{"compound": "MnNi5Zn6", "space_group": "Immm", "method": "PET-OMat-S (machine-learned potential)", "cell volume V [Å³]": 295.7, "number of formula units Z": 2, "volume per atom [Å³]": 12.32}